DFT results

- HfPdAuZn in F-43m: DFT-r2SCAN mean Bader effective charge QB of Hf 1.84 e, mean Bader effective charge QB of Pd -0.92 e, mean Bader effective charge QB of Au -1.23 e, mean Bader effective charge QB of Zn 0.31 e